r2SCAN+U predicts that CoF₆Hf [No. 166] has a D_calc of 4.46 g/cc.
r2SCAN+rVV10 predicts that amorphous InGaZnO4 (remark: a learned potential made the glass) has a material density of 5.98 g/cc.
rev-vdW-DF2 predicts that Cl₄P₂ [No. 2] has a D_calc of 2.07 g/cc and a decomposition energy (negative if stable) of 40 meV per atom.
DFT (r2SCAN) gives amorphous Fe₀.₆₈Ti₀.₁₅B₀.₁₇ (remark: a learned potential made the glass) a material density of 6.861 g/cc, an average atomic coordination of 12.235, an average bond length of 2.533 angstrom and an energy of formation of -0.038 eV/atom.
r2SCAN+D4 gives AlGeSe [R-3m] a D_calc of 4.07 g/cc and a decomposition energy (negative if stable) of 12 meV per atom.
r2SCAN+rVV10 predicts that amorphous Ga₀.₃₆Sn₀.₂₄In₀.₂Zn₀.₂O₁.₅₂ (remark: a learned potential made the glass) has a material density of 5.97 g/cc.
DFT (r2SCAN) predicts that In₇Pt₃ [No. 229] has a D_calc of 10.74 g/cc, a decomposition energy (negative if stable) of 13 meV per atom, an energy of cohesion of 3.91 eV/atom and a density of states at the Fermi energy of 0.19 per eV per atom.
r2SCAN+rVV10 predicts that delta-CaO₃Te has a D_calc of 4.26 g/cc, a decomposition energy (negative if stable) of 48 meV per atom and an energy of cohesion of 4.79 eV/atom.
r2SCAN+rVV10 gives CrSe₄Te₂W₂ [No. 7] a D_calc of 8.22 g/cc.
DFT (r2SCAN) gives Ba₃InN₃ [No. 129] a D_calc of 5.16 g/cc, an energy of cohesion of 3.84 eV/atom and a density of states at the Fermi energy of 0.406 per eV per atom.
DFT (r2SCAN) gives BaO₇W₂ [No. 14] a D_calc of 7.12 g/cc, a decomposition energy (negative if stable) of 26 meV per atom and an energy of cohesion of 6.41 eV/atom.
r2SCAN+U predicts that Cs₃Cu₅O₄ [No. 12] has a D_calc of 4.52 g/cc and a decomposition energy (negative if stable) of 103 meV per atom.
DFT (r2SCAN) gives FeMn₂Rh₄Sb [No. 123] a D_calc of 9.97 g/cc, a decomposition energy (negative if stable) of 38 meV per atom, an energy of cohesion of 4.85 eV/atom and a density of states at the Fermi energy of 0.41 per eV per atom.
r2SCAN+rVV10 predicts that amorphous Zn₀.₇Sn₀.₃O₁.₃ (remark: a learned potential made the glass) has a material density of 6.049 g/cc, a modulus of elasticity in tension of 108.366 GPa, a mean cation coordination number of 4.758, an average bond length of 2.022 angstrom and an energy of formation of -1.641 eV/atom.
DFT (r2SCAN) predicts that Hf₄N₁₅Sc₁₂ [No. 229] has a D_calc of 6.66 g/cc, a decomposition energy (negative if stable) of 12 meV per atom, an energy of cohesion of 6.81 eV/atom and a density of states at the Fermi energy of 0.18 per eV per atom.
r2SCAN+rVV10 gives amorphous Si72Al28 oxynitride with 37% N (remark: a learned potential made the glass) a material density of 2.742 g/cc, a modulus of elasticity in tension of 142.633 GPa, a mean cation coordination number of 4.008, an average bond length of 1.714 angstrom and an energy of formation of -2.226 eV/atom.
r2SCAN+rVV10 gives CuF₂K₃O₂ [No. 63] a D_calc of 3.05 g/cc and an energy of cohesion of 3.82 eV/atom.
DFT-PBEsol gives Th5Si6 [Cmmm] a D_calc of 8.89 g/cc, a decomposition energy (negative if stable) of 4 meV per atom and a density of states at the Fermi energy of 0.67 per eV per atom.
r2SCAN+rVV10 gives amorphous Si₀.₄₆Li₀.₂₃Ti₀.₁₉Al₀.₁₂O₁.₅₉₅ (remark: a learned potential made the glass) a material density of 2.625 g/cc, a modulus of elasticity in tension of 75.021 GPa, a mean cation coordination number of 4.175, an average bond length of 1.780 angstrom and an energy of formation of -2.990 eV/atom.
DFT (r2SCAN) gives Ga₂LaNi₂ [No. 139] (remark: elastically unstable) a D_calc of 7.58 g/cc.
r2SCAN+rVV10 gives Li₆Se₄Te₃W₂ [No. 5] a D_calc of 5.86 g/cc, a decomposition energy (negative if stable) of 84 meV per atom and an energy of cohesion of 3.86 eV/atom.
r2SCAN+U gives CoO₄Sb [No. 14] a D_calc of 6.25 g/cc.
r2SCAN+rVV10 gives GeSe [No. 58] a D_calc of 5.22 g/cc, a decomposition energy (negative if stable) of 37 meV per atom, an energy of cohesion of 3.59 eV/atom and a density of states at the Fermi energy of 0.01 per eV per atom. As measured, GeSe (Pnma) has a density of 5.6 g/cm³ and a cohesive energy of 642 kJ/mol (heats of formation).
rev-vdW-DF2 predicts that Ti2H3Br3 [Amm2] has a D_calc of 3.202 g/cc, a ⟨dNN⟩ of 2.114 angstrom, an a of 5.326 angstrom, a cell length b of 8.137 angstrom, a c-axis length of 8.100 angstrom and a mean H-site bond distance (CN = 2) of 1.870 angstrom.